r2SCAN meta-GGA run on CuCoBa2N in P4/mmm, no. 123 finished: conventional cell volume = 116.6 Å³, number of formula units Z = 1
r2SCAN+rVV10 run on TiCaTeO6 in P312, no. 149 finished: unit cell volume (Z = 1) = 114.0 Å³
LAK run on NiLiPO4 in Pnma, no. 62 finished: volume of the unit cell (28 atoms) = 279.4 Å³
PET-OMAD-S (machine-learned potential) run on Ge5SnSe4Te2 in Pmm2, no. 25 finished: unit-cell volume (12 atoms) = 284.2 Å³
r2SCAN+rVV10 run on InNiBa2 in Cm, no. 8 finished: unit cell volume = 311.2 Å³, number of formula units Z = 2
r2SCAN+rVV10 run on TaBa3S5 in P63/mcm, no. 193 finished: unit cell volume (Z = 2) = 456.5 Å³, volume per atom = 25.36 Å³
r2SCAN meta-GGA run on In2GeS in Cm, no. 8 finished: cell volume = 225.8 Å³, number of formula units Z = 2, volume per atom = 28.23 Å³
r2SCAN meta-GGA run on CuMg4Y in Cmmm, no. 65 finished: volume of the unit cell (48 atoms) = 1057 Å³, volume per atom = 22.03 Å³
r2SCAN+rVV10 run on Bi2O2ICl in P4mm, no. 99 finished: volume of the unit cell = 129.3 Å³, number of atoms in the cell = 6, volume per atom = 21.55 Å³
r2SCAN+rVV10 run on MgCaN in R-3m, no. 166 finished: unit cell volume (hexagonal axes, Z = 6) = 308.7 Å³, volume per atom = 17.15 Å³
HSEsol run on ZnPd2Mg in Fm-3m, no. 225 finished: unit cell volume = 230.8 Å³, number of formula units Z = 4
r2SCAN meta-GGA run on TaTiAlO6 in P42nm, no. 102 finished: cell volume = 186.1 Å³, number of atoms in the cell = 18, volume per atom = 10.34 Å³
PET-OMat-S (machine-learned potential) run on MoTeO4 in Cmmm finished: conventional cell volume = 159.2 Å³, number of atoms in the cell = 12
r2SCAN meta-GGA run on PtLa2 in R-3m, no. 166 (remark: doubtful: it relaxed to a cell whose proportions differ from the given one's by over 8%) finished: unit cell volume (hexagonal axes) = 303.0 Å³, number of formula units Z = 3, volume per atom = 33.67 Å³
HSE06 hybrid DFT run on chalcopyrite MgSiP2 in I-42d, no. 122 finished: unit cell volume (16 atoms) = 331.6 Å³, volume per atom = 20.72 Å³
PET-OMAD-S (machine-learned potential) run on In2PSb in Pmm2, no. 25 finished: cell volume (16 atoms) = 475.3 Å³
DFT (PBEsol) run on rock-salt HfC in Fm-3m, no. 225 finished: unit-cell volume = 98.51 Å³, number of formula units Z = 4
DFT (PBEsol) run on TaTiN2 in P-3m1, no. 164 finished: unit cell volume (Z = 1) = 40.66 Å³, volume per atom = 10.16 Å³
r2SCAN meta-GGA run on Au2Ag3 in C2/m finished: conventional cell volume (Z = 2) = 173.7 Å³
r2SCAN+rVV10 run on NpAuFrTe3 in Cmcm, no. 63 finished: conventional cell volume (Z = 4) = 860.4 Å³, volume per atom = 35.85 Å³
HSE06 hybrid DFT run on SnIn in I41/amd, no. 141 finished: unit-cell volume (Z = 4) = 215.8 Å³
PET-OMAD-S (machine-learned potential) run on ZnMgO2 in R-3m, no. 166 finished: unit cell volume (hexagonal axes) = 114.5 Å³, number of atoms in the cell = 12, volume per atom = 9.539 Å³
r2SCAN meta-GGA run on NaCaFeF6 in P3 finished: conventional cell volume = 105.4 Å³, number of formula units Z = 1
r2SCAN meta-GGA run on KPb2NpO6 in C2/m finished: cell volume V (Z = 2) = 363.0 Å³, volume per atom = 18.15 Å³
PET-OMAD-S (machine-learned potential) run on Al4Ga2PNAs4 in Cm, no. 8 finished: unit cell volume = 478.0 Å³, number of formula units Z = 2
HSE06 hybrid DFT run on CsAs3O8 in P-3, no. 147 finished: unit cell volume = 193.3 Å³, number of atoms in the cell = 12, volume per atom = 16.11 Å³
r2SCAN+U run on CuPb3Ge5O14 in C2/c, no. 15 finished: conventional cell volume = 1267 Å³, number of formula units Z = 4
r2SCAN meta-GGA run on HfRb3F7 in Cm, no. 8 finished: unit cell volume (Z = 2) = 435.8 Å³, volume per atom = 19.81 Å³
r2SCAN+rVV10 run on Cs6HoS4 in P63mc finished: unit cell volume (22 atoms) = 892.8 Å³
HSE06 hybrid DFT run on MgBaO2 in P4/mmm, no. 123 finished: volume of the conventional unit cell = 66.18 Å³, number of atoms in the cell = 4, volume per atom = 16.55 Å³
r2SCAN meta-GGA run on SnLa2O in P4/nmm, no. 129 finished: volume of the conventional unit cell = 213.3 Å³, number of atoms in the cell = 8
DFT-LDA run on BiGa4Sb3 in I4mm, no. 107 finished: volume of the conventional unit cell (16 atoms) = 394.0 Å³, volume per atom = 24.63 Å³